DFT results

formula & symmetry & case & theory & remark & result \\
\hline
beta-MnO2 & P42/mnm & - & r2SCAN+U & - & closest Mn–O contact distance 1.88 Å \\
triclinic SnZnCu2Se3S & P1 & - & r²SCAN & - & average volume per atom 22 A^3/atom \\
orthorhombic Cu5Fe & Amm2 & - & r²SCAN & - & average Bader charge of Fe 0.34 e; average Bader charge of Cu -0.07 e \\
zinc tin phosphide (110)/silver indium sulfide (110) & - & - & HSE & not checked against measurements & ΔE_v (ZnSnP2 relative to AgInS2) 0.54 eV; ΔE_c (ZnSnP2 relative to AgInS2) 0.81 eV \\
orthorhombic BaGe2O5 & Cmce & - & Boltzmann equation in r2SCAN & - & relative coherence contribution to the lattice thermal conductivity at room temperature (BTE, r2SCAN) 6.80 %; average phonon linewidth-to-frequency ratio at room temperature from the Boltzmann transport equation with r2SCAN 1.73 % \\
cubic InNi4Zr & F-43m & - & GGA-PBEsol & - & K_0 184 GPa \\
Sc2PdSi2 & C2/m & - & r²SCAN & - & 46 component of the elastic stiffness tensor in Voigt notation 6.7 GPa \\
tetragonal RhMgSi & P4/nmm & - & r²SCAN & - & electric field gradient V_zz at Mg -1.50 ×10²¹ V/m²; EFG asymmetry parameter η at the Mg site 0.00; Mg NQCC (absolute value) 7.20 MHz; Mg NQR frequency ν_NQR (highest line) 2.16 MHz; electric field gradient V_zz at Rh 1.13 ×10²¹ V/m²; EFG asymmetry parameter η at the Rh site 0.00 \\
tetragonal ordered Mg0.5Hg0.5GeP2 & I-4 & start: r²SCAN & G0W0@r2SCAN & - & minimum over k of E_c(k) − E_v(k) in r2SCAN-based G0W0 1.81 eV; E_g,dir − E_g (G0W0 on r2SCAN) 0.00 eV \\
tetragonal RhNiSrSi2 & I-4m2 & - & r²SCAN & - & DOS(E_F) 0.65 per eV per atom \\
monoclinic Ca2P2S6 & P21/c & Br incorporated on the S sublattice (Br_{S}), site 4e at 0.38 0.01 0.76 & r2SCAN with HSE06 band edges & - & charge-state transition level (1+/0) referenced to the VBM 2.22 eV; donor ionization energy (1+/0) 2.00 eV; acceptor ionization energy (0/1−) 2.29 eV; charge-state transition level (0/1−) under the CBM 1.94 eV \\
tetragonal SnGa4Ba4Se12 & P-421c & - & HSE06+D3 & - & formation energy -1.4 eV atom⁻¹ \\
monoclinic Ti3O13P3 & P21/m & - & r2SCAN+U & - & density of states effective mass for electrons 16 m₀; conduction-band effective DOS at room temperature 1.7e+21 cm⁻³; spacing of the two lowest conduction bands in the spin channel of the CBM 0.00 eV; hole effective mass 11 m₀; valence-band density-of-states effective mass 10 m₀; effective density of states in the valence band at room temperature 8.3e+20 cm⁻³ \\
orthorhombic ordered Mg0.5Cd0.5Se & Pmc21 & - & r2SCAN+rVV10 and r2SCAN & signs depend on the cell's orientation & e15 0.16 C/m2; e24 0.16 C/m2; e31 0.20 C/m2; e32 0.19 C/m2; e33 -0.37 C/m2 \\
trigonal Sn2Pd3RhLa2 & P3m1 & - & r²SCAN & - & CIE L* 70; CIE a* 4; CIE 1976 b* coordinate 1; C* 4 \\
hexagonal NbTe2 & P63mc & - & r2SCAN, with independent particles & - & film k at 365 nm 2.06; film refractive index at 365 nm 3.96 \\
monoclinic Na3SbO4 & P2/c & - & r²SCAN & - & density of states effective mass for electrons 0.41 m₀; conduction-band effective DOS at room temperature 6.5e+18 cm⁻³; energy separation to the next conduction band 2.59 eV; hole effective mass 7.4 m₀; valence-band density-of-states effective mass 15 m₀; effective density of states in the valence band at room temperature 1.5e+21 cm⁻³ \\
orthorhombic CuMg2Sr & Cmcm & - & r²SCAN & - & average Bader charge of Sr 1.23 e; average Bader charge of Mg 0.80 e; average Bader charge of Cu -2.83 e \\
tetragonal Ga7AuSr2 & P4mm & (001) surface plane, top layer half a layer of Sr, then Ga & r²SCAN & - & electron work function 2.5 eV \\
tetragonal AuBaTeF & P4/nmm & - & HSE06 + SOC & - & Seebeck coefficient at zero doping and T = 900 K -191 μV/K \\
triclinic FeKAs2O7 & P-1 & - & r2SCAN+U & - & arsenic 4p occupation number per atom 1.2; barycentre of the filled part of the As 4p band referenced to the valence band edge E_v -4.60 eV; oxygen 2p occupation number per atom 5.0; barycentre of the filled part of the O 2p band referenced to the valence band edge E_v -2.28 eV \\
trigonal W4V2Ta3 & P-3m1 & - & r²SCAN & - & tantalum 5d occupation number per atom 4.1; occupied Ta 5d band center relative to the Fermi level -2.13 eV; vanadium 3d occupation number per atom 3.8; occupied V 3d band center relative to the Fermi level -1.47 eV; tungsten 5d occupation number per atom 5.0; occupied W 5d band center relative to the Fermi level -2.11 eV \\
monoclinic NaCs2BAs2 & C2/m & - & r2SCAN+rVV10 & - & average electron effective mass 0.59 m₀ \\
NaCaBi & F-43m & - & PET-OMat-S (machine-learned potential) & - & lowest ω_opt(Γ) (< 0 if imaginary) 129.9 cm⁻¹; lattice thermal conductivity (κ_xx + κ_yy + κ_zz)/3 at room temperature 3.503 W/(m·K); directionally averaged lattice thermal conductivity at room temperature without isotope scattering 3.520 W/(m·K) \\
tetragonal GaAlBeTe4 & I-4 & 1 + 1 superlattice & BEEF-vdW & - & calculated E_g 0.9 eV \\
monoclinic UCuI6 & C2 & - & r2SCAN+rVV10 & - & density of states effective mass for electrons 10 m₀; conduction-band effective DOS at room temperature 8e+20 cm⁻³; spacing of the two lowest conduction bands in the spin channel of the CBM 0.00 eV; hole effective mass 6.3 m₀; valence-band density-of-states effective mass 4.2 m₀; effective density of states in the valence band at room temperature 2.2e+20 cm⁻³ \\
Zr2TiPt4Sb4 & I-42m & - & r²SCAN & - & powder d_eff 96.4 pm/V; largest nonlinear optical coefficient d with fundamental and second harmonic polarised in the same direction 132 pm/V; Miller's delta 0.025 pm/V \\
K4(H3AsO4)(HSO4)2(SO4) & P-1 & - & r²SCAN & - & closest H–O contact distance 1.00 Å; closest S–O contact distance 1.46 Å; closest As–O contact distance 1.64 Å; closest K–O contact distance 2.68 Å \\
rhombohedral Ga2ZnGeO6 & R3 & - & r²SCAN & - & crystal density 6.44 g/cm3; signed distance to the hull of all other phases (positive above) 73 meV atom⁻¹; cohesive energy 4.69 eV atom⁻¹ \\
TlCaTaS4 & P21/m & - & r2SCAN+rVV10 & - & electric field gradient V_zz at Tl -5.02 ×10²¹ V/m²; EFG asymmetry parameter η at the Tl site 0.14; electric field gradient V_zz at Ca 2.02 ×10²¹ V/m²; EFG asymmetry parameter η at the Ca site 0.36; Ca NQCC (absolute value) 1.99 MHz; Ca NQR frequency ν_NQR (highest line) 0.421 MHz \\
cubic InZr3B & Pm-3m & - & DFT-LDA & - & lowest ω_opt(Γ) (< 0 if imaginary) 123.3 cm⁻¹ \\
rhombohedral TaHfC2 & R-3m & - & Eliashberg theory (on r2SCAN's linear response, with PBEsol's spin-orbit correction) & - & r2SCAN electronic specific heat coefficient γ, including any spin-orbit correction 4.01 mJ/(mol K²); anisotropic Eliashberg Tc with the r2SCAN functional (incl. SOC correction, if any) 4.2 K; electron-phonon mass enhancement parameter λ 0.59; isotropic Migdal–Eliashberg critical temperature 4.0 K; superconducting gap variation across the Fermi surface (r2SCAN, SOC-corrected where applicable) 29 %; clean-limit λ_L (r2SCAN, SOC-corrected where applicable) 39 nm \\